Computed values

crystal & symmetry & functional & remark & net moment per formula unit [μB] \\
\hline
hexagonal In$_{3}$AuPt$_{2}$Sc$_{3}$ & No. 189 & r²SCAN & - & 0.00 \\
ThCd2SiP4 & I-42m & r²SCAN & - & 0.00 \\
monoclinic Ti$_{2}$SrH$_{6}$ & No. 14 & r²SCAN & - & 0.00 \\
tetragonal TlRbAt$_{4}$ & No. 107 & r2SCAN+rVV10 & - & 0.00 \\
tetragonal Co$_{2}$ZrSi$_{2}$ & No. 139 & GGA-PBEsol & - & 0.00 \\
tetragonal Mg$_{17}$ScGe$_{9}$ & No. 119 & r²SCAN & - & 0.00 \\
orthorhombic TiCa$_{2}$O$_{4}$ & No. 26 & r²SCAN & - & 0.00 \\
fluorite-type NiSi$_{2}$ & - & r2SCAN+rVV10 & - & 0.00 \\
tetragonal Ga$_{2}$NiS$_{4}$ & No. 82 & r²SCAN & another spin order may be lower & 2.00 \\
tetragonal ZnCdCu$_{4}$O$_{8}$ & No. 82 & r²SCAN & - & 0.00 \\
tetragonal AlFe$_{4}$Hf$_{5}$ & No. 123 & HSE & another spin order may be lower & 1.37 \\
orthorhombic Nb$_{4}$O$_{5}$N$_{3}$ & No. 25 & r²SCAN & - & 0.00 \\